First-principles data

1. Co₄YGe (space group Cmmm): DFT (r2SCAN) mean atomic volume 14.5 Å^3/atom
2. Ag₄LaBa₃ (space group P4/mmm): DFT (PBEsol) formation energy per atom -0.20 eV atom⁻¹